Simulation summary

tetragonal Ac3O4At in P4/mmm
functional: HSE06
theoretical bandgap energy: 3.50 eV